Simulation summary

1. trigonal GeSe2 (P-3m1): optB86b-vdW magnetization M 0.0 μB/atom
2. tetragonal Sr2Ca4Bi3F2 (I4/mmm): r2SCAN+rVV10 average volume of strontium atoms by Bader partitioning 22.2 Å^3, average volume of calcium atoms by Bader partitioning 14.8 Å^3, average volume of bismuth atoms by Bader partitioning 57.1 Å^3, average volume of fluorine atoms by Bader partitioning 15.6 Å^3
3. monoclinic La2Cu7Al3 (P2/m): r2SCAN meta-GGA Im ε_inter at ħω = 0.5 eV 95, Im ε_inter at ħω = 0.75 eV 59, Im ε_inter at ħω = 1 eV 38, Im ε_inter at ħω = 1.25 eV 26, Im ε_inter at ħω = 1.5 eV 19, Im ε_inter at ħω = 2 eV 11
4. monoclinic KICl2 (P21/c): r2SCAN+rVV10 average volume of potassium atoms by Bader partitioning 21.0 Å^3, average volume of iodine atoms by Bader partitioning 41.5 Å^3, average volume of chlorine atoms by Bader partitioning 32.8 Å^3
5. Y2Ru3Si (P63/mmc): r2SCAN meta-GGA formation energy per atom -0.5 eV/atom
6. rhombohedral SrTiO3 (R-3c), Ti vacancy: r2SCAN with HSE06 band edges (remark: further charges may be stable; By its imaginary polar vibration the perfect crystal would distort at 0 K, and these numbers are for the undistorted form) zero-phonon line (ZPL) for electron capture at q = +1 2.27 eV, lattice reorganization energy λ (e⁻ capture, initial q = +1) 1.12 eV, mean energy of the phonons coupled to electron capture by a center of charge +1 95 meV, lower-bound estimate of the Huang–Rhys parameter S for electron trapping in charge state +1 11.8, classical electron capture barrier ΔEb (initial charge +1) 0.29 eV, free-to-bound emission peak (radiative electron capture, initial q = +1) 1.15 eV
7. orthorhombic AgZnPS4 (Pna21): r2SCAN meta-GGA formation energy per atom -0.5 eV/atom
8. MgMnCu4Zn2 (P4/mmm): optPBE-vdW N(E) within ~0.4 eV of EF 0.373 states/eV per atom, maximum spin magnetic moment on a single atom 3.450 μ_B